{"compound": "GaO3Si", "space_group": "P-31m, trigonal", "method": "r2SCAN, harmonic, at constant volume", "r²SCAN-calculated harmonic lattice heat capacity C_v at 298 K [J/(mol K)]": 79.5}
{"compound": "L12 Pt3Sc", "method": "r2SCAN, harmonic, at constant volume", "r²SCAN-calculated harmonic lattice heat capacity C_v at 298 K [J/(mol K)]": 95.2}
{"compound": "In2SnTe", "space_group": "I-42d", "method": "r2SCAN, harmonic, at constant volume", "r²SCAN-calculated harmonic lattice heat capacity C_v at 298 K [J/(mol K)]": 97.2}
{"compound": "ThSn2N", "space_group": "P4/nmm", "method": "r2SCAN+rVV10, harmonic, at constant volume", "r²SCAN-calculated harmonic lattice heat capacity C_v at 298 K [J/(mol K)]": 90.4}